Calculated properties

Calculations on Rb2WO4 (Cmcm) with r²SCAN yield a calculated bandgap energy of 5.09 eV. Calculations on SrSiF6 (Cmc21) with HSE yield a calculated direct gap E_g^dir of 10.17 eV.